Calculations on YI$_3$ (space group R$\bar{3}$) with r2SCAN+rVV10 yield a second-order elastic constant C$_{11}$ of 26.8 GPa, a second-order elastic constant C$_{12}$ of 9.0 GPa, a second-order elastic constant C$_{13}$ of 4.6 GPa, a second-order elastic constant C$_{33}$ of 20.4 GPa, a second-order elastic constant C$_{44}$ of 5.7 GPa and a second-order elastic constant C$_{14}$ of 0.1 GPa.
With r²SCAN, we obtain for ErAu$_3$ (space group Pmmn) a second-order elastic constant C$_{11}$ of 180 GPa, a second-order elastic constant C$_{12}$ of 90.6 GPa, a second-order elastic constant C$_{13}$ of 92.7 GPa, a second-order elastic constant C$_{22}$ of 138 GPa, a second-order elastic constant C$_{23}$ of 108 GPa and a second-order elastic constant C$_{33}$ of 199 GPa.
Calculations on LaYSb$_2$O$_8$ (space group I$\bar{4}$) with r²SCAN yield a second-order elastic constant C$_{16}$ of 35.2 GPa.
With r²SCAN, we obtain for AgZnPS$_4$ (space group Pna2$_1$) a second-order elastic constant C$_{44}$ of 20.6 GPa, a second-order elastic constant C$_{55}$ of 17.4 GPa and a second-order elastic constant C$_{66}$ of 23.5 GPa.
Calculations on Ti5Ta5Nb2 (space group P-1) with r²SCAN yield a second-order elastic constant C$_{24}$ of -0.5 GPa, a second-order elastic constant C$_{25}$ of 4.9 GPa, a second-order elastic constant C$_{26}$ of -6.3 GPa, a second-order elastic constant C$_{34}$ of -0.9 GPa, a second-order elastic constant C$_{35}$ of -5.1 GPa and a second-order elastic constant C$_{36}$ of 4.4 GPa.
Calculations on Zn$_3$SnF$_8$ (space group Cm) with r²SCAN (remark: elastically unstable) yield a second-order elastic constant C$_{46}$ of 3.5 GPa.
Calculations on InAsSe$_3$S (space group P1) with r2SCAN+rVV10 yield a second-order elastic constant C$_{44}$ of 19.8 GPa, a second-order elastic constant C$_{55}$ of 20.1 GPa, a second-order elastic constant C$_{66}$ of 13.9 GPa, a second-order elastic constant C$_{14}$ of 2.2 GPa, a second-order elastic constant C$_{15}$ of -1.7 GPa and a second-order elastic constant C$_{16}$ of 0.6 GPa.
With r²SCAN, we obtain for CaPt$_5$Ge$_2$ (space group Immm) a second-order elastic constant C$_{44}$ of 52.3 GPa, a second-order elastic constant C$_{55}$ of 93.1 GPa and a second-order elastic constant C$_{66}$ of 55.6 GPa.
Calculations on ZrMoB$_3$ (space group Cmcm) with r²SCAN yield a second-order elastic constant C$_{44}$ of 230 GPa, a second-order elastic constant C$_{55}$ of 246 GPa and a second-order elastic constant C$_{66}$ of 248 GPa.
Calculations on USb (space group R$\bar{3}$m) with r2SCAN+rVV10 yield a second-order elastic constant C$_{11}$ of 99.1 GPa, a second-order elastic constant C$_{12}$ of 24.3 GPa, a second-order elastic constant C$_{13}$ of 55.9 GPa, a second-order elastic constant C$_{33}$ of 109 GPa, a second-order elastic constant C$_{44}$ of 58.7 GPa and a second-order elastic constant C$_{14}$ of -28.2 GPa.
Calculations on Nd2Ti4O11 (space group C2/c) with r²SCAN yield a second-order elastic constant C$_{11}$ of 175 GPa, a second-order elastic constant C$_{12}$ of 113 GPa, a second-order elastic constant C$_{13}$ of 112 GPa, a second-order elastic constant C$_{22}$ of 302 GPa, a second-order elastic constant C$_{23}$ of 115 GPa and a second-order elastic constant C$_{33}$ of 256 GPa.
Calculations on C$_2$H$_9$N$_4$O$_5$P (space group P$\bar{1}$) with r2SCAN+rVV10 yield a second-order elastic constant C$_{24}$ of 5.2 GPa, a second-order elastic constant C$_{25}$ of 4.5 GPa, a second-order elastic constant C$_{26}$ of 10.8 GPa, a second-order elastic constant C$_{34}$ of 4.9 GPa, a second-order elastic constant C$_{35}$ of 2.3 GPa and a second-order elastic constant C$_{36}$ of 0.4 GPa.
With r²SCAN, we obtain for ScNbSi$_2$ (space group P2/c) a second-order elastic constant C$_{46}$ of -1.3 GPa.
With r2SCAN+U+rVV10, we obtain for Cu2CoF8 (space group P-1) a second-order elastic constant C$_{44}$ of 29.8 GPa, a second-order elastic constant C$_{55}$ of 55.6 GPa, a second-order elastic constant C$_{66}$ of 30.2 GPa, a second-order elastic constant C$_{14}$ of 28.5 GPa, a second-order elastic constant C$_{15}$ of 19.4 GPa and a second-order elastic constant C$_{16}$ of 29.8 GPa.
Calculations on Mn$_2$O$_3$F (space group Amm2) with r2SCAN+U yield a second-order elastic constant C$_{11}$ of 405 GPa, a second-order elastic constant C$_{12}$ of 128 GPa, a second-order elastic constant C$_{13}$ of 90.5 GPa, a second-order elastic constant C$_{22}$ of 495 GPa, a second-order elastic constant C$_{23}$ of 30.5 GPa and a second-order elastic constant C$_{33}$ of 133 GPa.
Calculations on Dy$_3$Ni$_7$B$_2$ (space group P6$_3$/mmc) with r²SCAN yield a second-order elastic constant C$_{11}$ of 255 GPa, a second-order elastic constant C$_{12}$ of 97.9 GPa, a second-order elastic constant C$_{13}$ of 96.7 GPa, a second-order elastic constant C$_{33}$ of 270 GPa and a second-order elastic constant C$_{44}$ of 68.1 GPa.
Calculations on La2MnGaO6 (space group P21/c) with r2SCAN+U yield a second-order elastic constant C$_{44}$ of 86.7 GPa, a second-order elastic constant C$_{55}$ of 89.6 GPa, a second-order elastic constant C$_{66}$ of 78.2 GPa, a second-order elastic constant C$_{15}$ of -27.8 GPa, a second-order elastic constant C$_{25}$ of -3.9 GPa and a second-order elastic constant C$_{35}$ of -2.4 GPa.
With r²SCAN, we obtain for Y$_3$Au$_2$Al$_4$ (space group C2/m) a second-order elastic constant C$_{11}$ of 162 GPa, a second-order elastic constant C$_{12}$ of 61.4 GPa, a second-order elastic constant C$_{13}$ of 40.3 GPa, a second-order elastic constant C$_{22}$ of 186 GPa, a second-order elastic constant C$_{23}$ of 57.1 GPa and a second-order elastic constant C$_{33}$ of 157 GPa.
Calculations on La$_3$Ru$_2$Si$_4$ (space group C2/m) with r²SCAN yield a second-order elastic constant C$_{11}$ of 138 GPa, a second-order elastic constant C$_{12}$ of 82.5 GPa, a second-order elastic constant C$_{13}$ of 58.8 GPa, a second-order elastic constant C$_{22}$ of 136 GPa, a second-order elastic constant C$_{23}$ of 57.6 GPa and a second-order elastic constant C$_{33}$ of 194 GPa.
Calculations on Ba$_3$Zn$_2$Al$_4$ (space group C2/m) with r²SCAN yield a second-order elastic constant C$_{44}$ of 27.8 GPa, a second-order elastic constant C$_{55}$ of 11.3 GPa, a second-order elastic constant C$_{66}$ of 23.7 GPa, a second-order elastic constant C$_{15}$ of -2.9 GPa, a second-order elastic constant C$_{25}$ of 2.2 GPa and a second-order elastic constant C$_{35}$ of 1.0 GPa.
With r²SCAN, we obtain for FePd$_5$Pt$_6$ (space group Cmmm) a second-order elastic constant C$_{11}$ of 288 GPa, a second-order elastic constant C$_{12}$ of 206 GPa, a second-order elastic constant C$_{13}$ of 183 GPa, a second-order elastic constant C$_{22}$ of 291 GPa, a second-order elastic constant C$_{23}$ of 188 GPa and a second-order elastic constant C$_{33}$ of 289 GPa.
Calculations on Sc4BS3 (space group Cmmm) with r²SCAN yield a second-order elastic constant C$_{44}$ of 65.3 GPa, a second-order elastic constant C$_{55}$ of 95.6 GPa and a second-order elastic constant C$_{66}$ of 66.8 GPa.
Calculations on Y$_2$MgVO$_6$ (space group C2/m) with r2SCAN+U yield a second-order elastic constant C$_{11}$ of 262 GPa, a second-order elastic constant C$_{12}$ of 84.7 GPa, a second-order elastic constant C$_{13}$ of 130 GPa, a second-order elastic constant C$_{22}$ of 283 GPa, a second-order elastic constant C$_{23}$ of 103 GPa and a second-order elastic constant C$_{33}$ of 299 GPa.
With r²SCAN, we obtain for ZrAgInAl (space group Pmmm) a second-order elastic constant C$_{11}$ of 165 GPa, a second-order elastic constant C$_{12}$ of 75.6 GPa, a second-order elastic constant C$_{13}$ of 73.3 GPa, a second-order elastic constant C$_{22}$ of 162 GPa, a second-order elastic constant C$_{23}$ of 76.1 GPa and a second-order elastic constant C$_{33}$ of 165 GPa.